At the r2SCAN level, a-Ti15.7Nb9.9Ta5.2O69.2 (remark: a learned potential made the glass) shows a static dielectric constant of 26.120.
At the r2SCAN level, amorphous arsenic-antimony-selenium (22 at.% As, 34 at.% Sb and 44 at.% Se) (remark: a learned potential made the glass) shows a static dielectric constant of 20.931.